Simulation summary

DFT-r2SCAN run on Sr6V9O2S22 [P-1] finished: volume magnetization μ0M = 0.16 T
r2SCAN+rVV10 run on CdHgTe₂ [#156], (101̄0)-oriented surface, top layer HgTe, then CdTe, from the bulk band edges finished: VBM depth below vacuum = 5.31 eV
DFT-r2SCAN run on Na₂O₈PTmW [#73], (011)-oriented surface, top layer Na, then Tm, from the bulk band edges (remark: 4f levels left out) finished: VBM depth below vacuum = 6.40 eV
DFT-r2SCAN run on GeLi [#141] finished: minimum Li–Li interatomic distance = 2.66 Å, minimum Ge–Ge interatomic distance = 2.68 Å, minimum lithium–germanium bond distance d_min = 2.68 Å
r2SCAN+rVV10 run on GeKSe₃Y [#11] finished: ΔEf = -1.42 eV/atom
r2SCAN+rVV10 with HSE06 band edges run on Pca2₁ ZrO₂(110)/P2/c Lu₂WO₆(001) interface finished: VBO (ZrO₂ − Lu₂WO₆) = 0.20 eV, CBO (ZrO₂ − Lu₂WO₆) = 0.96 eV
MACE-MPA-0 (machine-learned potential) run on BaGa₅Ir₂ [#71] finished: cell volume per atom = 21.0 Å³/atom
rev-vdW-DF2 run on Br₃Cl₃Ti₂ [#189], neutral missing Br atom (v(Br)), periodic cell with 24 atoms finished: density of states N(E) averaged over approximately EF ± 0.4 eV = 0.982 states/eV per atom
DFT-r2SCAN run on RbLiZnH4 [P21/m] finished: distance to the convex hull = 17 meV per atom, cohesion energy = 2.16 eV/atom, ρ_calc = 2.70 g cm⁻³
HISS+SOC run on Cd₃S₂Te [#156], (112̄0)-oriented surface, 4.3 Å thick film finished: VBM depth below vacuum = 6.54 eV
PBEsol+DMFT at 600 K with a fixed double counting, paramagnetic run on Pd₆Si [#63] finished: DMFT gap in the paramagnetic phase = 0.0 eV, m*/m_band (DMFT) = 1.06, DMFT Sommerfeld coefficient per mole of formula units = 6.3 mJ/(mol K²), largest single-axis instantaneous local moment from dynamical mean-field theory = 0.69 μ_B, largest dynamically screened local magnetic moment along a single axis in the paramagnetic phase (DMFT) = 0.03 μ_B
dielectric-dependent PBE0 run on film of a-Sr₀.₆La₀.₄O₁.₂ on InGaAs₂ (remark: a learned potential made the glass; this method failed its lab check) finished: theoretical band gap of the dielectric = 4.452 eV
DFT-r2SCAN run on Ba₅N₅P [#12] finished: ρ_calc = 4.96 g cm⁻³
DFT-r2SCAN run on CrSn₂Zr₆ [#189] finished: cell volume per atom = 22.2 Å³/atom
DFT-r2SCAN run on Co₁₀Mo₂ScTa₂Zn₅ [#139] finished: shear elastic modulus = 94 GPa, modulus of elasticity = 238 GPa
r2SCAN with HSE06 band edges run on AgCuGa₂Se₄ [#82], F-on-Se substitution (F(Se)), in the growth limit that most favours this defect finished: formation energy with the Fermi level at midgap = 1.37 eV
DD-RSH-CAM run on ClF₂Ga [#2] finished: theoretical electronic band gap from the dielectric-dependent range-separated hybrid DD-RSH-CAM = 7.40 eV
DFT-r2SCAN run on BaLaSn [#139] finished: interband ε2 at 0.5 eV = 26, interband ε2 at 0.75 eV = 15, interband ε2 at 1 eV = 21, interband ε2 at 1.25 eV = 20, interband ε2 at 1.5 eV = 15, interband ε2 at 2 eV = 13
DFT-r2SCAN run on Fe4Rh [C2/m] finished: L* value = 79, a* = 1, b* = 3, metric chroma C*ab = 3
DFT-r2SCAN run on rutile tin dioxide [#136], Nb–N defect pair (Nb(Sn)–N(O)) finished: metastable (4+/5+) charge transition level above the VBM = -0.53 eV, metastable (3+/4+) charge transition level above the VBM = -0.45 eV, metastable (2+/3+) charge transition level above the VBM = -0.07 eV, metastable (+/2+) charge transition level above the VBM = -0.58 eV
DFT (LDA) run on PbCd3SSe3 [Pmm2] finished: ΔEf = -0.45 eV/atom
WC run on Co2AgNi5 [P2] finished: density of states N(E) averaged over approximately EF ± 0.2 eV = 1.262 states/eV per atom, degree of spin polarisation around EF = -73.26 %, maximum atom-resolved spin moment = 1.769 μ_B
PBEsol+SOC run on CoNi [#51], external pressure of 5 GPa finished: net spin moment = 1.17 Bohr magnetons per atom; vs measured: CoNi (Fm-3m) at ambient pressure: saturation moment per atom 1.2 μB (extrapolated to 0 K and infinite field, magnetic induction)
r2SCAN+U run on BaMo₂O₁₆P₄ [#14] finished: mean on-site force constant Φii of Ba = 77 N/m, mean on-site force constant Φii of Mo = 649 N/m, mean on-site force constant Φii of P = 1008 N/m, mean on-site force constant Φii of O = 362 N/m
SevenNet-0 (machine-learned potential) run on calcium nickel nitride [#131] finished: minimum optical phonon frequency ω_min at the Γ point (imaginary modes negative) = 92.13 cm⁻¹
r2SCAN+rVV10 run on O₈Pt₃Zn [#166] finished: theoretical band-gap energy (incl. SOC) = 0.00 eV
DFT-r2SCAN run on NiAs-type IrSb, neutral missing Sb atom (v(Sb)), antimony-rich environment finished: unrelaxed defect formation energy = 2.97 eV
r2SCAN with HSE06 band edges run on MgS₅Zn₄ [#156], Li-on-Mg substitution (Li(Mg)), Wyckoff site 1a, (x, y, z) = (0, 0, 0), atomic chemical potentials minimizing the defect formation energy (remark: further charges may be stable) finished: formation energy with the Fermi level at midgap = -0.22 eV
r2SCAN+rVV10 run on Hg₂MgTe₃ [#9], S at an interstitial site (Sᵢ) finished: Eb of one added S atom = -0.45 eV, V(host + one S atom) − V(host) = 14.7 Å3, change in total magnetization of the cell upon insertion of one S atom = 0.00 μ_B
DFT-r2SCAN run on Au₈GaIn₂ [#71] finished: magnitude of the Ga quadrupole coupling constant = 33.2 MHz, position of the highest-frequency peak in the gallium NQR spectrum = 17.5 MHz
DFT-r2SCAN run on Ag₆F₁₂Tc [#148] finished: ΔEf = -1.58 eV/atom
DFT-PBEsol run on OSb₂Se₂ [#36] finished: cell volume per atom = 22.8 Å³/atom